Within r²SCAN+rVV10, Cr2SiBi [#129] is found to have a net spin moment of 0.00 μ_B/atom.